DFT results

HSE06 + spin-orbit coupling gives Ag₂BaGeS₃Se [Cm, #8] an intrinsic σ/τ at 900 K of 0.00044 ×10¹⁸ per Ω m s.
r2SCAN gives TiCuGa [Immm] a formation enthalpy of -0.34 eV atom⁻¹.
the study of doping limits (r2SCAN, against HSE06's band edges) gives CaWO4 [I41/a] an n-type doping limit below the conduction band minimum of 0.49 eV and a p-type Fermi-level pinning energy above the valence-band maximum of 1.40 eV.
r2SCAN gives GaMoRu₂ [P4/mmm, #123] a rigidity modulus of 116 GPa, an elastic modulus of 305 GPa, a Poisson's ratio of 0.31, a ρ of 10.9 g cm⁻³, an inverse volume compressibility of 265 GPa and an A_U of 0.75.
HSE06 + spin-orbit coupling predicts that Se₃Y₂ [C2/m, #12] has an intrinsic σ/τ at 900 K of 7.1e-05 ×10¹⁸ per Ω m s.
r2SCAN+rVV10 gives Tl2AsHSe4 [P1] an electric field gradient V_zz at As of 3.96 ×10²¹ V/m², a η of the EFG at As of 0.59, an As quadrupolar coupling constant C_Q (absolute value) of 29.8 MHz, a highest-frequency As NQR line of 15.7 MHz, an electric field gradient V_zz at H of 1.48 ×10²¹ V/m² and a η of the EFG at H of 0.11.
r2SCAN gives B₂Co₂La [I4/mmm, #139] an electron–phonon coupling constant λ of 0.34, a relative contribution of the three lowest phonon branches to λ of 43 %, a T_c of 0.00 K, an anisotropic T_c of 0.19 K, a phonon-enhanced Sommerfeld coefficient of 6.3 mJ/(K² mol of formula units) and a N(E_F) for both spins of 0.40 per eV per atom.
r2SCAN predicts that AlBa₃Ga₂La₃Si₃ [C2, #5] has a lowest Γ-point phonon frequency excluding acoustic modes (imaginary reported as negative) of 58.64 1/cm.
r2SCAN predicts that Ni₃ScSi₂ [C2/m, #12] has a rigidity modulus of 79 GPa and an elastic modulus of 204 GPa.
HSE06 + spin-orbit coupling predicts that IrSb₂ [P2₁/c, #14] has a thermoelectric power of the undoped crystal at 600 K with density-of-states scattering of 576 uV/K and a thermoelectric power of the undoped crystal at 900 K with density-of-states scattering of 368 uV/K.
r2SCAN+rVV10 predicts that AuF [P2₁/m, #11] has an ε″ (interband, 3 eV) of 11 and an ε″ (interband, 5 eV) of 3.5.
HSE06 gives Ta on Zr's site in amorphous Zr2Al2O7 (remark: this method missed its lab check; a learned potential made the glass) a site-to-site standard deviation of the vertical transition level (0 → +1) relative to the valence band maximum of 0.26 eV and a site-to-site standard deviation of the vertical transition level (-1 → 0) relative to the valence band maximum of 0.31 eV.
r2SCAN+rVV10 gives CuNb₂Si₂ [Immm, #71] a mean atomic volume of 14.4 Å3/atom.
r2SCAN with HSE06 band edges gives a substitutional Cl impurity at the O site in O₆ScY₃ [R3̄, #148] (18f (0.03, 0.21, 0.4), growth conditions giving the lowest defect formation energy) an E_form (E_F at midgap) of -0.16 eV.
r2SCAN predicts that Al₅FeRu₆ [Immm, #71] has a rigidity modulus of 126 GPa, an elastic modulus of 319 GPa, a Poisson's ratio of 0.26, a ρ of 8.37 g cm⁻³, an inverse volume compressibility of 225 GPa and an A_U of 0.15.
r2SCAN with HSE06 band edges gives a Si-on-Ta antisite in O₂₆Si₄Sr₃Ta₆ [P6̄2m, #189] (growth conditions giving the lowest defect formation energy) (remark: further charges may be stable) an E_form (E_F at midgap) of 1.26 eV.